{"formula": "La2CoPtO6", "sg": "R-3", "xc": "r²SCAN+U", "electron effective mass for density of states calculations [m_0]": 5.5, "effective density of states in the conduction band at 300 K [cm⁻³]": 3.2e+20, "ΔE to next CB (same spin) [eV]": 0.15, "hole effective mass m_h* [m_0]": 2.5, "hole density-of-states effective mass [m_0]": 3.0, "hole effective density of states (Nv) at 300 K [cm⁻³]": 1.3e+20}
{"formula": "zinc-blende SiGe", "sg": "F4̄3m", "case": "complex formed by substitutional phosphorus on the silicon site and interstitial hydrogen, ordered alloy phase", "xc": "hybrid DFT (HSE06)", "magnetic moment (q = 0) [μ_B]": 0}
{"formula": "Ba₂RuSnO₆ (barium ruthenium tin oxide)", "sg": "P4/mmm", "xc": "TASK", "remark": "doubtful", "near-E_F spin polarization [%]": -79.61, "largest atomic spin magnetic moment [μ_B]": 1.565}
{"formula": "monoclinic NiWO₄", "xc": "Boltzmann equation in r²SCAN+U", "remark": "without scattering by spins", "κ_lat anisotropy ratio (max/min) at 300 K from BTE calculations using r2SCAN with a Hubbard U correction": 1.79, "lattice thermal conductivity along the least conductive direction at 300 K (r2SCAN+U) [W/mK]": 6.90, "orientation-averaged phonon thermal conductivity at T = 300 K from r²SCAN+U Boltzmann transport calculations [W/mK]": 9.22}
{"formula": "Cs2K2Mg4SbAs3", "sg": "I4mm", "xc": "hybrid DFT (HSE06)", "lowest zone-center optical phonon frequency (negative if imaginary) [cm-1]": 50.29}
{"formula": "K2TeS2", "sg": "Cmc21", "xc": "DFT (r2SCAN)", "lowest zone-center optical phonon frequency (negative if imaginary) [cm-1]": 61.99}
{"formula": "GaAl₇N₈ (gallium aluminum nitride)", "sg": "Cm", "case": "substitutional cadmium on the aluminum site", "xc": "r²SCAN, against HSE06's band edges", "E_A − E_V [eV]": 1.31, "min(E_T − E_V, E_C − E_T) for the deepest defect level [eV]": 1.31, "defect emission peak energy [eV]": 3.46, "classical energy barrier to non-radiative capture at the defect [eV]": 6.41}
{"formula": "TiSnO₄ (titanium tin oxide)", "sg": "I4₁md", "case": "substitutional chromium on the tin site", "xc": "r²SCAN with HSE06 band edges", "no. of unpaired e⁻ (charge +2)": 0.00, "no. of unpaired e⁻ (charge +1)": 1, "no. of unpaired e⁻ (charge 0)": 2, "no. of unpaired e⁻ (charge -1)": 3}
{"formula": "At2 Ge1 Sc2", "sg": "R3̄m", "xc": "rev-vdW-DF2", "formation enthalpy [eV/atom]": -1.10}
{"formula": "Cs3 F7 Si1", "sg": "P4/mbm", "xc": "DFT (r2SCAN)", "mean Cs Bader volume [Å³]": 34.2, "mean Si Bader volume [Å³]": 2.3, "mean F Bader volume [Å³]": 15.1}
{"formula": "InRuO₄ (indium ruthenium oxide)", "sg": "P2₁/c", "xc": "hybrid DFT (HSE06)", "theoretical band gap [eV]": 1.77}
{"formula": "Cu₂MnO₅ (copper manganese oxide)", "sg": "P1̄", "xc": "r²SCAN+U", "incompressibility [GPa]": 80}
{"formula": "LaMnO₃ (lanthanum manganese oxide)", "sg": "Pnma", "xc": "r²SCAN+U", "volumetric mass density [g/cm^3]": 6.62, "experimental value": "density = 6.57 g/cm³ (orthorhombic perovskite, 0.02% Mn4+, from lattice constants)"}
{"formula": "Al2 Co1 Ir2 Ni1 V2", "sg": "P4̄m2", "xc": "DFT (r2SCAN)", "density of electronic states at ε_F [per eV per atom]": 0.52}
{"formula": "B2 Cd2 O5", "sg": "P1̄", "case": "substitutional carbon on the oxygen site, Wyckoff 2i, at 0.27 0.7 0.06 in direct coordinates", "xc": "r²SCAN with HSE06 band edges", "(+2/+1) CTL above the VBM [eV]": 1.15, "(+2/+1) CTL below the CBM [eV]": 3.21, "(+1/0) CTL above the VBM [eV]": 1.83, "(+1/0) CTL below the CBM [eV]": 2.53, "(0/-1) CTL above the VBM [eV]": 2.69, "(0/-1) CTL below the CBM [eV]": 1.67}
{"formula": "Tl₂YAcSe₄ (thallium yttrium actinium selenide)", "sg": "P2/m", "xc": "r²SCAN+rVV10", "effective mass of holes at 3° to the ab-plane normal [m_0]": 0.21, "effective mass of holes in the plane normal to that direction [m_0]": 0.45}